Calculated properties

Q: What does DFT-r2SCAN give for Sr6Ga2RuO12 (space group C2/m)?
A: The rigidity modulus is 66.6 GPa, the tensile modulus is 169 GPa, the Poisson's ratio is 0.27, the density is 5.58 g/cm^3, the B is 123 GPa and the universal elastic anisotropy (AU) is 0.04.